Computed values

With r²SCAN+rVV10, we obtain for GaErF₆ (Fm-3m, cubic) a volume of the conventional unit cell of 518.1 Å³ and a number of formula units Z of 4.
With non-SCC DFTB (tight binding), we obtain for silicon carbide (P-6m2, hexagonal) a volume of the conventional unit cell (Z = 1) of 23.26 Å³.
Calculations on Rh₂MgCaO₅ (Pnnm, orthorhombic) with r2SCAN yield a volume of the conventional unit cell of 768.2 Å³ and a number of formula units Z of 8.
Calculations on Eu4NiPt3 (Pmm2) with r2SCAN yield a volume of the conventional unit cell (8 atoms) of 191.7 Å³.
Calculations on In4GeO4 (I-4) with r2SCAN yield a volume of the conventional unit cell (18 atoms) of 352.6 Å³.
Calculations on Al₂ScSi₂ (P-3m1, trigonal) with LAK yield a volume of the conventional unit cell of 92.88 Å³ and a number of formula units Z of 1.
Calculations on Ga₃AgBa (Fmm2, orthorhombic) with HSE06 yield a volume of the conventional unit cell of 465.8 Å³ and a number of atoms in the cell of 20.
With r2SCAN, we obtain for Ag₅Rh₄ (I4/mmm, tetragonal) a volume of the conventional unit cell of 280.8 Å³ and a number of formula units Z of 2.
Calculations on WMo (R-3m) with PBEsol yield a volume of the conventional unit cell (hexagonal axes, 6 atoms) of 95.64 Å³.
With vdW-DF2, we obtain for Hf₂NSe (Pmm2, orthorhombic) a volume of the conventional unit cell of 69.56 Å³ and a number of atoms in the cell of 4.
Calculations on zinc oxide with AM05 yield a volume of the conventional unit cell of 47.43 Å³ and a number of atoms in the cell of 4.
Calculations on BiNa₂RbCs₃As (P3m1, trigonal) with PBEsol yield a volume of the conventional unit cell of 331.6 Å³ and a number of atoms in the cell of 8.
Calculations on NiHfGe (P6₃mc, hexagonal) with PBEsol yield a volume of the conventional unit cell (Z = 2) of 91.08 Å³ and a volume per atom of 15.18 Å³.
Calculations on MnNiMg₂O₄ (P4/mmm, tetragonal) with r²SCAN+U yield a volume of the conventional unit cell (8 atoms) of 77.68 Å³.
Calculations on In₂Ni₂Co₂CdMg (P-4m2, tetragonal) with r2SCAN (remark: doubtful) yield a volume of the conventional unit cell of 119.5 Å³, a number of formula units Z of 1 and a volume per atom of 14.94 Å³.
Calculations on Sr2InCl3F2 (I4/mmm) with r2SCAN yield a volume of the conventional unit cell (16 atoms) of 395.2 Å³.
With PET-MAD-S 1.6 (machine-learned potential), we obtain for Hg₂Cd₃STe₄ (Cm, monoclinic) a volume of the conventional unit cell (20 atoms) of 664.1 Å³ and a volume per atom of 33.21 Å³.
With PBE+D3, we obtain for V₂ZnBa₂O₈ (P2₁/c, monoclinic) a volume of the conventional unit cell (52 atoms) of 791.4 Å³.
Calculations on LaLuOSe2 (P21/m) with r²SCAN+rVV10 yield a volume of the conventional unit cell of 237.3 Å³, a number of atoms in the cell of 10 and a volume per atom of 23.73 Å³.
With BLYP, we obtain for lanthanum antimonide (P6₃/mmc, hexagonal) a volume of the conventional unit cell (Z = 2) of 153.4 Å³.
With SevenNet-l3i5+D3(BJ) (machine-learned potential), we obtain for SbScO3 (R3m) a volume of the conventional unit cell (hexagonal axes, 15 atoms) of 221.2 Å³ and a volume per atom of 14.75 Å³.
With PET-OMat-S (machine-learned potential), we obtain for Y₂GeSnO₇ (Cm, monoclinic) a volume of the conventional unit cell (Z = 2) of 337.1 Å³.
Calculations on Ga₂Pb₇ (P-31m, trigonal) with OFR2 yield a volume of the conventional unit cell (9 atoms) of 250.7 Å³.
With HSE06, we obtain for MgGeS₃ (R-3, rhombohedral) a volume of the conventional unit cell (hexagonal axes) of 566.4 Å³ and a number of formula units Z of 6.
With HSE06, we obtain for Lu2S2Te (Immm) a volume of the conventional unit cell (Z = 2) of 285.4 Å³.
With r2SCAN, we obtain for VHfP (I4/mmm, tetragonal) a volume of the conventional unit cell of 180.0 Å³, a number of atoms in the cell of 12 and a volume per atom of 15.00 Å³.
Calculations on Cd3TeSe2 (Fdd2) with r²SCAN+rVV10 yield a volume of the conventional unit cell (Z = 16) of 2910 Å³.
Calculations on α-NaFeO2-type BiKSe₂ with r2SCAN yield a volume of the conventional unit cell (hexagonal axes) of 367.1 Å³, a number of formula units Z of 3 and a volume per atom of 30.59 Å³.
Calculations on C₆H₈P₂O₄S (P2₁/m, monoclinic) with HSE06+D3 yield a volume of the conventional unit cell of 550.2 Å³ and a number of atoms in the cell of 42.
Calculations on strontium peroxide (Immm, orthorhombic) with HSE06 yield a volume of the conventional unit cell (Z = 2) of 91.35 Å³.
With r2SCAN, we obtain for Ru3ZnGe2 (Cmmm) a volume of the conventional unit cell (Z = 2) of 161.5 Å³.
Calculations on Ni₄MoTa₃Si₄ (Pm, monoclinic) with r2SCAN yield a volume of the conventional unit cell of 156.8 Å³ and a number of atoms in the cell of 12.